{"formula": "BaAg2SiTe4", "sg": "I222", "xc": "r2SCAN+rVV10", "centroid of the occupied Te 5s PDOS (E_F = 0) [eV]": -11.84, "tellurium 5p occupation number per atom": 4.7, "centroid of the occupied Te 5p PDOS (E_F = 0) [eV]": -3.31}